compound & space group & functional & result \\
\hline
Li₂PbGeS₄ & P4̄2₁m & r2SCAN & conventional cell volume (16 atoms) 357.3 Å³ \\
hexagonal Na₃P & P6₃/mmc & PW91 & cell volume 191.2 Å³; number of atoms in the cell 8 \\
WGa & Cmcm & LDA & unit cell volume (8 atoms) 117.7 Å³ \\
La2PtRhP2 & P-6m2 & PBEsol & unit-cell volume 121.6 Å³; number of atoms in the cell 6; volume per atom 20.27 Å³ \\
RuNi₄ & R3̄m & r2SCAN+rVV10 & unit cell volume (hexagonal axes) 168.5 Å³; number of atoms in the cell 15; volume per atom 11.23 Å³ \\
GaGe₂Si & I4̄2d & r2SCAN & unit cell volume 355.8 Å³; number of atoms in the cell 16; volume per atom 22.24 Å³ \\
Ba₅Ga₅Sn & P6̄m2 & r2SCAN & unit cell volume (11 atoms) 344.7 Å³ \\
Li₉Ge₄ & P6₃/mmc & MACE-MPA-0 (machine-learned potential) & volume of the unit cell 412.3 Å³; number of atoms in the cell 26; volume per atom 15.86 Å³ \\